Computed values

YScO3 (Ibca), interstitial Sc by r2SCAN with HSE06 band edges → transition level above valence band (0/-1) 4.88 eV, transition level below conduction band (0/-1) 0.74 eV, transition level above valence band (-1/-2) 5.07 eV, transition level below conduction band (-1/-2) 0.55 eV, transition level above valence band (-2/-3) 5.33 eV, transition level below conduction band (-2/-3) 0.29 eV
WBa$_2$O$_3$F$_4$ (Cc), N incorporated on the O sublattice (N$_{O}$), site 4a at 0.37 0.06 0.79 by DFT-HSE06 (remark: further charges may be stable) → transition level above valence band (+3/+1) 1.99 eV, transition level below conduction band (+3/+1) 3.30 eV, transition level above valence band (+1/-1) 2.29 eV, transition level below conduction band (+1/-1) 3.00 eV
Cu$_2$Ba$_3$Cs$_2$Sb$_2$S$_{10}$ (C2/m), Br incorporated on the S sublattice (Br$_{S}$), site 8j at 0.17 0.26 0.23 by r2SCAN+rVV10 with HSE06 band edges (remark: further charges may be stable) → transition level above valence band (+1/-1) 0.94 eV, transition level below conduction band (+1/-1) 1.47 eV
β-Ga2O3 (C2/m), Be on Ga's site by DFT-HSE06 → transition level above valence band (+1/0) 0.55 eV, transition level below conduction band (+1/0) 3.63 eV, transition level above valence band (0/-1) 1.20 eV, transition level below conduction band (0/-1) 2.99 eV